[PBE] hafnium cobalt germanide Hf3Co2Ge (Fd-3m): unit cell volume (96 atoms) = 1574 Å³, volume per atom = 16.40 Å³
[r2SCAN] Y3Mg3Zn2Ga (P-62m): unit cell volume = 204.2 Å³, number of atoms in the cell = 9
[r2SCAN] calcium scandate (Pnma): unit cell volume = 328.7 Å³, number of formula units Z = 4, volume per atom = 11.74 Å³
[PBE] bismuth oxyselenide (I4/mmm): unit cell volume (10 atoms) = 195.7 Å³
[r2SCAN] platinum(IV) sulfide (Pnnm): unit cell volume (6 atoms) = 108.0 Å³
[r²SCAN+SOC] Ti-Nb compound TiNb3 (Fm-3m): unit cell volume = 283.8 Å³, number of atoms in the cell = 16
[BLYP] bcc vanadium: unit cell volume = 27.81 Å³, number of atoms in the cell = 2
[LDA] Ti-Nb compound TiNb2 (P6_3/mmc): unit cell volume = 101.1 Å³, number of atoms in the cell = 6